First-principles data

compound, space group, case, theory, result
GeAsP, P21, -, r²SCAN+rVV10, averaged Ge self-IFC 199 N/m; averaged As self-IFC 155 N/m; averaged P self-IFC 166 N/m
Co4 Ga1, I4/m, -, DFT-r2SCAN, imaginary part of the interband dielectric function at 0.5 eV 51; imaginary part of the interband dielectric function at 0.75 eV 29; imaginary part of the interband dielectric function at 1 eV 29; imaginary part of the interband dielectric function at 1.25 eV 27; imaginary part of the interband dielectric function at 1.5 eV 22; imaginary part of the interband dielectric function at 2 eV 17
C6H15NO2, P-1, -, DFT-HSE06, calculated min. direct gap 6.90 eV; calculated electronic band gap Eg with SOC included 6.78 eV
TaGaOCl4, -, sheet, HISS, conduction band minimum below the vacuum level 4.72 eV
Cd2 Cl2 F4 In1 Tl1, I4mm, under 2 GPa pressure, r²SCAN-L, calculated electronic band gap 1.76 eV
Ni1 O8 Ru2 Sr1, C2/m, -, DFT-HSE06, calculated min. direct gap 2.13 eV
As2 Co2 O7, P1, -, r²SCAN+U, maximum spin moment within an atomic sphere 2.63 μ_B
As3 La8 S1 Se4, R-3m, -, r²SCAN+rVV10, real part of the dielectric constant at a wavelength of 633 nm 3.2; ε2 at 633 nm 1.4